DFT results

1. La2Ag4InGa3 in P-4m2: r²SCAN ε2^inter(0.5 eV) 66, ε2^inter(0.75 eV) 39, ε2^inter(1 eV) 24, ε2^inter(1.25 eV) 24, ε2^inter(1.5 eV) 18, ε2^inter(2 eV) 13
2. Ta4GeC2S in P-6m2, #187: r²SCAN ε2^inter(3 eV) 12, ε2^inter(5 eV) 11